First-principles data

the Bethe-Salpeter equation (on r²SCAN's bands) run on CuGaAlF7 [P-1] finished: E_b^BSE (lowest singlet exciton) = 2.079 eV, splitting between the lowest singlet and the lowest bright exciton = 1298 meV, energy difference ΔE between the first non-dark singlet state and the lowest singlet state = 1298 meV, total oscillator strength of the first bright excitonic transition = 0.17 per nm³, oscillator strength f of the lowest-energy bright exciton, maximized over light polarization = 0.5 per nm³, singlet–triplet exchange splitting of the lowest exciton = 719.5 meV